First-principles data

C28H20Br2HgN8O2 [P-1], Cl(O) center
functional: r²SCAN+rVV10 with HSE06 band edges
remark: further charges may be stable
zero phonon line (electron capture at charge +1): 1.68 eV
relaxation energy (electron capture at charge +1): 0.36 eV
mean phonon energy (electron capture at charge +1): 126 meV
emission peak if radiative (electron capture at charge +1): 1.32 eV
emission width at 300 K (electron capture at charge +1): 0.50 eV